Boltzmann equation in r2SCAN, with Te's mass set to 32 gives Y2SiTe (R-3m) (temperature: 300, mass of: Te, mass: 32.0) a mean phonon Γ/ω at room temperature (r2SCAN BTE, atomic mass of one species altered) of 0.57 %, a coherence fraction κ_C/(κ_P + κ_C) at room temperature from r2SCAN BTE calculations with one element's mass modified of 0.44 %, a Γ_4ph/Γ_total of heat-carrying phonons at room temperature (r2SCAN, BTE, mass of one element changed) of 8.7 % and a κ-weighted median phonon MFP at room temperature with mass substitution on one element (Boltzmann transport, r2SCAN meta-GGA) of 52.6 nm.

Boltzmann equation in r2SCAN+rVV10, with Bi's mass set to 74.9 predicts that In4BiP3 (Amm2) (temperature: 300, mass of: Bi, mass: 74.9) has a mean phonon Γ/ω at room temperature (r2SCAN BTE, atomic mass of one species altered) of 0.72 %, a coherence fraction κ_C/(κ_P + κ_C) at room temperature from r2SCAN BTE calculations with one element's mass modified of 0.49 %, a Γ_4ph/Γ_total of heat-carrying phonons at room temperature (r2SCAN, BTE, mass of one element changed) of 29.3 % and a κ-weighted median phonon MFP at room temperature with mass substitution on one element (Boltzmann transport, r2SCAN meta-GGA) of 59.4 nm.